r2SCAN+rVV10 gives Br₆In₂LaNa [R3] an electron DOS effective mass of 18 m_e, an effective density of states for electrons at T = 300 K of 1.9e+21 per cm³, an energy offset of the second conduction band from the first of 0.05 eV, a mh* of 4.6 m_e, a hole DOS mass mdh of 7.4 m_e and a VB effective density of states at 300 K of 5.1e+20 per cm³.

r2SCAN+rVV10 gives stannite CdCu₂SiTe₄ (600 K) a lattice thermal conductivity along the a axis of 2.4 W m-1 K-1, a lattice thermal conductivity along [010] of 2.4 W m-1 K-1 and a c-axis phonon thermal conductivity kph of 1.9 W m-1 K-1.

hybrid DFT (HSE06) predicts that CsCuSe [Cmcm] (uniaxial strain ε = +1.2% along [100]) has a calculated band-gap energy of 2.76 eV.

DFT (PBEsol) predicts that RhCo3Ag3Cu [P-4m2] has a net spin moment of 0.74 μ_B/atom.

DFT (r2SCAN) gives AlTi₂W [P4/mmm] a mean atomic volume of 16.1 A^3/atom.

WC predicts that Cu₃Pt [Pmmm] has a density of states N(E) averaged over approximately EF ± 0.2 eV of 0.364 states/eV per atom and a mean magnitude of the group velocity on the Fermi surface of 6.567 10⁵ m/s.

HSE06 + SOC gives CrCu₂S₄ [I4̄2m] a Seebeck coefficient at zero doping and 600 K with 1/τ(E) ∝ DOS(E) of 696 μV/K and a Seebeck coefficient at zero doping and 900 K with 1/τ(E) ∝ DOS(E) of 577 μV/K.

r2SCAN + SOC gives orthorhombic Ba₂In₂O₅ a Seebeck coefficient S of the undoped material at 900 K of -372 μV/K.

r2SCAN+DMFT at 600 K with a fixed double counting, paramagnetic, with an assumed rate for phonons predicts that CsFe₄Te₄ [Cmmm] (double counting: fixed, bands: r2scan, kelvin: 600) has a DMFT-calculated specific electrical resistance at 600 K of 1008 μΩ-cm.

DFT (r2SCAN) gives La₄N₄Y [C2/m] a number of interstitial electrons per formula unit of 0.18.

DFT (r2SCAN) gives Cu₂Sr₃Zn₄ [P6̄m2] an energy width ΔE of the hyperbolic window of 0.00 eV and an interband ε2 averaged over 800–2500 nm of 22.

r2SCAN+rVV10 predicts that Co(0001) on BaF₂(110) has an equilibrium interface separation deq of 2.42 angstrom.

r2SCAN+rVV10 predicts that amorphous Ge50Se24Te17S9 (remark: a learned potential made the glass; this method failed its lab check; its conductivities tend to be low) has a harmonic Allen-Feldman heat conductivity at 300 K of 0.192 W m-1 K-1 and a thermal diffusivity α at 300 K of 0.132 mm²/s.

DFT (r2SCAN) predicts that BaCo2Ga6Al3 [P6/mmm] has an average Bader charge of Ba of 1.23 e, an average Bader charge of Co of -2.34 e, an average Bader charge of Ga of -0.28 e and an average Bader charge of Al of 1.70 e.

DFT (r2SCAN) gives the (0001) surface of FeGa₂Hf₆ [P6̄2m] (Hf₃Ga₂-terminated, with Hf₃Fe beneath and, on the other side, Hf₃Fe-terminated, with Hf₃Ga₂ beneath) a mean surface energy γ of 1.94 J m-2 and an average of the principal surface stresses (mean of both faces, tension positive) of 1.9 N/m.

DFT (r2SCAN) predicts that La₃Sn₅ [Cmcm] has a R(450 nm) of 52 %, a R(550 nm) of 55 %, a R(633 nm) of 56 % and a R(650 nm) of 55 %.